Calculated properties

formula	space group	functional	result
trigonal TaMo2Se2Te4	P3m1, No. 156	BEEF-vdW	volume of the unit cell (Z = 1) 238.1 Å³; volume per atom 26.46 Å³
CaF2	P42/mnm	DFT-r2SCAN	cell volume 95.01 Å³; number of atoms in the cell 6
Ta6FeGa2	P-62m	DFT-r2SCAN	unit cell volume 148.1 Å³; number of atoms in the cell 9; volume per atom 16.45 Å³
rhombohedral BaFe2O4	R-3m, No. 166	r²SCAN+U	unit cell volume (hexagonal axes, 84 atoms) 1304 Å³; volume per atom 15.52 Å³